Calculations on C9H15N5O3 (space group P-1) with r2SCAN+rVV10 yield an elastic constant (C24) of -4.5 GPa, an elastic constant (C25) of -0.1 GPa, an elastic constant (C26) of 13.2 GPa, an elastic constant (C34) of -5.5 GPa, an elastic constant (C35) of 6.0 GPa and an elastic constant (C36) of -1.8 GPa.
With DFT (r2SCAN), we obtain for monoclinic rubidium tetratitanate (Rb2Ti4O9) (space group C2/m, #12) a density of 4.01 g/cm³, an energy above competing phases of -7 meV/atom and a cohesive energy of 6.16 eV/atom.
Calculations on a dilute Ru solute in Au (space group Fm-3m) with DFT (r2SCAN) (remark: it replaces Au) yield a heat of solution from its element of 1.37 eV, a heat of solution at saturation of 1.37 eV, a change of volume of -2.6 Å³ per solute atom, a solute moment of 1.8 μB and a strongest binding with a neighbouring vacancy of -0.15 eV.
Calculations on orthorhombic aluminum orthoniobate (AlNbO4) (space group Pnc2, #30) with r2SCAN shifted to the HSE06 gap yield a refractive index at 589 nm (along a) of 2.23, a refractive index at 589 nm (along b) of 2.25 and a refractive index at 589 nm (along c) of 2.07.
Calculations on orthorhombic Sc2Se2S (space group Immm, #71) with r2SCAN shifted to the HSE06 gap yield a refractive index at 589 nm (along a) of 3.30, a refractive index at 589 nm (along b) of 3.20 and a refractive index at 589 nm (along c) of 3.19.
Calculations on Na2Dy2B2TeO10 (space group P21/c) (at 600 K) with DFT (r2SCAN) yield a lattice thermal conductivity of 1.8 W/(m K), an isotopically pure lattice thermal conductivity of 1.9 W/(m K), a lattice thermal conductivity in 100 nm grains of 1.6 W/(m K), a lattice thermal diffusivity of 0.60 mm²/s, an isochoric heat capacity of 3.04 MJ/(m³ K) and a heat capacity weighted anharmonic linewidth percent of frequency of 5.4.
Calculations on the hydrogen interstitial (H_{i}) in orthorhombic Ba2BN2F (space group Pnma, #62) (in the growth regime where the defect forms most readily) with r2SCAN with HSE06 band edges yield a formation energy with Fermi level at valence band top (charge +1) of -0.84 eV, a formation energy with Fermi level at valence band top (charge 0) of 2.03 eV and a formation energy with Fermi level at valence band top (charge -1) of 3.55 eV.
Calculations on monoclinic HfMnSr2O6 (space group C2/m, #12) with r2SCAN+U yield an electron mass (normal to the bc plane) of 0.57 m_e, an electron mass (along c) of 0.77 m_e and an electron mass (along b) of 0.78 m_e.
Calculations on tetragonal Rh2AsTe (space group P4mm, #99) with r2SCAN+rVV10 yield a resistivity times mean free path along worst axis of 125 ×10⁻¹⁶ Ω m².
With r2SCAN+rVV10, we obtain for tetragonal WSi2(101) deposited on monoclinic B4C(010) a shortest distance across of 1.87 Å.
With r2SCAN+rVV10, we obtain for monoclinic C5H9BCl3CuNO3 (space group Cc, #9) an electrons per atom (filled shells, Cl 3p) of 5.6 and a band centre from the valence band top (filled shells, Cl 3p) of -1.87 eV.
With r2SCAN+rVV10, we obtain for zinc tin aluminum oxide glass (Sn/(Zn+Sn+Al) = 0.29, Al/(Zn+Sn+Al) = 0.08) (remark: a learned potential made the glass) a density of 5.814 g/cm³, a Young's modulus of 108.092 GPa, a mean coordination of the cations of 4.788, a mean bond length of 2.007 Å and a formation energy of -1.772 eV/atom.
Calculations on tetragonal CdK3H5 (space group I4/mcm, #140) with hybrid DFT (HSE06) yield a calculated least direct gap of 4.61 eV and a calculated band gap with spin-orbit coupling of 4.57 eV.
With r2SCAN+rVV10, we obtain for monoclinic IrSrCl6 (space group C2/c, #15) (300 K) a lattice thermal conductivity within one 100 nm grain (a) of 0.61 W/(m K), a lattice thermal conductivity within one 100 nm grain (b) of 0.50 W/(m K) and a lattice thermal conductivity within one 100 nm grain (c) of 0.74 W/(m K).
Calculations on orthorhombic CrInMnSe3 (space group Cmcm, #63) with DFT (r2SCAN) yield a band centre from the Fermi level (filled shells, Cr 3d) of -2.26 eV, an electrons per atom (filled shells, Se 4p) of 4.7 and a band centre from the Fermi level (filled shells, Se 4p) of -3.24 eV.
Calculations on hexagonal YTmH2Br4 (space group P-6m2, #187) with r2SCAN+rVV10 (remark: 4f levels left out) yield an energy above hull of 2 meV/atom and a density of 5.57 g/cm³.